RbNpVCl₆ [P3̄1c] / HSE06 / max. abs. magnetic moment per Np atom (within atomic spheres): 3.70 Bohr magnetons / max. abs. magnetic moment per V atom (within atomic spheres): 2.50 Bohr magnetons
LaIrPtSi₂ [P4/nmm], (100) face, 6.3 Å thick film / PBEsol / electronic density of states near the Fermi level (within about 0.2 eV): 0.794 states/eV per atom
MgTaPt₂ [P4/mmm] / PET-MAD-S 1.6 (machine-learned potential) / compression modulus: 147 GPa
Sr₈In₂Sn [C2/m] / r2SCAN / Sr 4d projected DOS at the Fermi level (states/eV per Sr atom): 0.35 / In 5s projected DOS at the Fermi level (states/eV per In atom): 0.015 / In 5p projected DOS at the Fermi level (states/eV per In atom): 0.16 / Sn 5s projected DOS at the Fermi level (states/eV per Sn atom): 0.018 / Sn 5p projected DOS at the Fermi level (states/eV per Sn atom): 0.14
BiNbO₄ [I4₁/a] / r2SCAN / high-frequency dielectric constant ε_∞: 5.83 / ionic permittivity: 40.3 / refractive index n: 2.41 / double refraction: 0.130 / reflectivity below the band gap: 0.172 / clamped-ion polarisability: 11.8 Å³ per formula unit
LiCo₂Ge [I4/mmm] / r2SCAN / cell length a: 3.917 Å / c: 5.541 Å / crystal density: 7.713 g/cm^3 / mean nearest-neighbor separation: 2.399 Å / mean interatomic distance between cobalt and its 8 nearest neighbouring atoms: 2.399 Å
Co₂Fe₀.₅Mn₀.₅Al [Fm3̄m], configurationally random alloy / r2SCAN / avg. NN spacing (Co–Fe): 2.44 Å / avg. NN spacing (Co–Mn): 2.46 Å
YMg₇ [P6̄m2] / r2SCAN / ρλ product along the least favorable axis: 16.5 ×10⁻¹⁶ Ω m²
CsPtSn₂ [Cmcm] / r2SCAN / Pt 5d projected DOS at the Fermi level (states/eV per Pt atom): 0.28 / Sn 5s projected DOS at the Fermi level (states/eV per Sn atom): 0.045 / Sn 5p projected DOS at the Fermi level (states/eV per Sn atom): 0.60
Pd₂Al [Pnma] / r²SCAN+D3 / cell length a: 5.380 Å / b lattice parameter: 4.057 Å / c: 7.744 Å
Ca2MnSb2 [Cmc21] / r²SCAN+rVV10 / main component V_zz of the EFG tensor at Mn: 1.82 ×10²¹ V/m² / asymmetry parameter η of the Mn EFG tensor: 0.84 / magnitude of e²qQ/h at the Mn site: 14.5 MHz / highest nuclear quadrupole resonance frequency of manganese: 3.95 MHz
NaBaPaO₄ [Imma] / r2SCAN / main component V_zz of the EFG tensor at Na: 1.06 ×10²¹ V/m² / asymmetry parameter η of the Na EFG tensor: 0.98 / magnitude of e²qQ/h at the Na site: 2.66 MHz / highest nuclear quadrupole resonance frequency of sodium: 1.53 MHz / main component V_zz of the EFG tensor at Ba: -4.97 ×10²¹ V/m² / asymmetry parameter η of the Ba EFG tensor: 0.23
GaSi3C3N [Pm], holes / r²SCAN+SOC / (S²σ/τ)_max at T = 300 K: 7.4 ×10¹⁰ W/(m K² s) / (S²σ/τ)_max at T = 600 K: 28 ×10¹⁰ W/(m K² s) / (S²σ/τ)_max at T = 900 K: 54 ×10¹⁰ W/(m K² s)
CuPdP₂O₇ [C2] / HSE06 / computed minimum direct band gap: 3.24 eV
AlB₇N₈ [P3m1], +1% biaxial strain parallel to (0001), zero out-of-plane strain / PBEsol / computed band gap E_g: 3.05 eV
RhPd₂Pt₂ [C2/m] / r2SCAN / volume: 14.9 Å³/atom